Simulation summary

BaTiO3 in Amm2 / SCAN / cell volume V 129.0 Å³ / number of atoms in the cell 10
Ga3BP4 in P-4m2 / r2SCAN meta-GGA / volume of the unit cell (8 atoms) 143.3 Å³
CsB2O3F in P3 / HSE06 hybrid DFT / volume of the conventional unit cell 101.0 Å³ / number of atoms in the cell 7 / volume per atom 14.43 Å³
CaHgO2 in R-3m / r2SCAN meta-GGA / volume of the conventional unit cell (hexagonal axes, 12 atoms) 207.0 Å³
Ba3ScN3 in Cmce / r2SCAN meta-GGA / unit-cell volume 1165 Å³ / number of formula units Z 8
CaMg3H4As4 in P2 / vdW-DF-cx / unit cell volume (Z = 1) 223.7 Å³ / volume per atom 18.64 Å³
MgLaPd2Ge in I-4m2 / MACE-MPA-0 (machine-learned potential) / volume of the conventional unit cell (Z = 2) 206.1 Å³
Mn3Fe in Pm-3m / PET-OMat-S (machine-learned potential) / unit cell volume 45.12 Å³ / number of formula units Z 1